Computed values

- orthorhombic Ba4AgAuO in Cmcm, #63: r2SCAN meta-GGA distance to the convex hull 51 meV atom⁻¹, crystal binding energy relative to isolated atoms 3.52 eV atom⁻¹, electronic density of states at the Fermi level N(E_F) 0.64 per eV per atom, unenhanced Sommerfeld coefficient γ 10.57 mJ/(mol K²), crystallographic density D_x 5.91 g/cm3, ΔE_f with SOC -1.055 eV atom⁻¹
- tetragonal TmFe4Ge2 in P42/mnm, #136: r2SCAN meta-GGA distance to the convex hull 61 meV atom⁻¹, electronic density of states at the Fermi level N(E_F) 0.49 per eV per atom, unenhanced Sommerfeld coefficient γ 8.12 mJ/(mol K²), crystallographic density D_x 8.55 g/cm3, total moment (4f moments not included) 9.82 μB per formula unit